Simulation summary

1. Ag5Cu3 (space group R3m): PET-OMat-S (machine-learned potential) frequency of the lowest Γ-point optical mode (negative values denote imaginary frequencies) 29.39 cm-1
2. Na2YSbO4 (space group P2/m): DFT (r2SCAN) frequency of the lowest Γ-point optical mode (negative values denote imaginary frequencies) -207.2 cm-1, mean high-frequency relative permittivity 4.456, directionally averaged long-wavelength refractive index 2.111
3. Co2AgCu (space group R-3m): EAM (force field) frequency of the lowest Γ-point optical mode (negative values denote imaginary frequencies) 67.28 cm-1
4. NiCo3 (space group Pmmm): DFT (r2SCAN) frequency of the lowest Γ-point optical mode (negative values denote imaginary frequencies) 143.4 cm-1